With r2SCANh, we obtain for CrScTeO6 [P-31c, #163] a r2SCANh band gap of 3.62 eV and a minimum direct gap minus fundamental gap from r2SCANh of 0.09 eV.